Calculated properties

Q: What does r²SCAN give for La3CoAl3Si2 [P-62m]?
A: The unit cell volume (Z = 1) is 194.9 Å³.

Q: What does r²SCAN give for Al3BO6 [P-1, no. 2]?
A: The unit cell volume is 164.0 Å³, the number of formula units Z is 2 and the volume per atom is 8.200 Å³.

Q: What does GGA-PBEsol give for ordered Fe2As0.5P0.5 [P4mm, no. 99]?
A: The unit cell volume is 69.25 Å³ and the number of atoms in the cell is 6.

Q: What does r2SCAN+rVV10 give for CoRe2O8 [P-3m1]?
A: The unit cell volume is 164.6 Å³ and the number of formula units Z is 1.

Task: estimate the PET-MAD-S 1.6 (machine-learned potential) result for Si3C5 [P-43m, no. 215].
Answer: unit cell volume (Z = 1) 72.91 Å³ and volume per atom 9.114 Å³

Task: estimate the GGA-PBE result for Li4Sr3Sb4 [Immm].
Answer: unit cell volume 578.4 Å³, number of atoms in the cell 22 and volume per atom 26.29 Å³

Q: What does GGA-PBEsol give for Ti2VC3 [Immm]?
A: The unit cell volume is 113.7 Å³ and the number of formula units Z is 2.

Task: estimate the PET-OMat-S (machine-learned potential) result for AuCu3Sn4 [C2/m, no. 12].
Answer: unit cell volume 329.8 Å³, number of atoms in the cell 16 and volume per atom 20.61 Å³

Task: estimate the r²SCAN result for Sc2OsPd [P4/mmm, no. 123].
Answer: unit cell volume (4 atoms) 68.27 Å³

Q: What does MS-PBEl give for NbVN2 [P3m1, no. 156]?
A: The unit cell volume is 47.60 Å³ and the number of formula units Z is 1.

Q: What does DFT-LDA give for Mn6CuZnN2 [P4/mmm, no. 123]?
A: The unit cell volume is 99.55 Å³ and the number of formula units Z is 1.

Q: What does GGA-PBEsol give for CrWB8 [Pmn2_1, no. 31]?
A: The unit cell volume (Z = 2) is 158.2 Å³.

Task: estimate the GGA-PBE result for CrIr3 [Pm-3m].
Answer: unit cell volume 55.72 Å³ and number of formula units Z 1

Q: What does r²SCAN give for alpha-W2C [P-3m1]?
A: The unit cell volume (Z = 1) is 37.47 Å³.

Task: estimate the r²SCAN result for MoP2 (molybdenum diphosphide) [Cmc2_1, no. 36].
Answer: unit cell volume 177.1 Å³ and number of atoms in the cell 12

Task: estimate the GFN1-xTB (tight binding) result for NbW3S2Se6 [P3m1, no. 156].
Answer: unit cell volume (Z = 1) 216.0 Å³

Task: estimate the PET-OMAD-S (machine-learned potential) result for C49 titanium disilicide [Cmcm, no. 63].
Answer: unit cell volume 167.0 Å³ and number of formula units Z 4

Q: What does r2SCAN+rVV10 give for BaPaN2 [Fd-3m, no. 227]?
A: The unit cell volume is 1131 Å³ and the number of formula units Z is 16.

Task: estimate the r²SCAN result for Ti2Nb3Ge3 [Cmcm, no. 63].
Answer: unit cell volume 521.3 Å³ and number of formula units Z 4

Task: estimate the SCAN result for SrMgAl4 [P6/mmm, no. 191].
Answer: unit cell volume 133.4 Å³ and number of formula units Z 1

Task: estimate the r²SCAN result for Ca2SnSb2 [Immm, no. 71].
Answer: unit cell volume (10 atoms) 294.9 Å³

Task: estimate the TPSS result for ordered AgBTeS0.5Se0.5 [C2, no. 5].
Answer: unit cell volume 330.4 Å³ and number of atoms in the cell 16

Q: What does SevenNet-0 (machine-learned potential) give for Hf2Mo2C3 [I4/mmm]?
A: The unit cell volume is 177.0 Å³ and the number of formula units Z is 2.

Task: estimate the r2SCAN+rVV10 result for Ba2Zr7O16 [R-3].
Answer: unit cell volume (hexagonal axes, Z = 3) 981.8 Å³ and volume per atom 13.09 Å³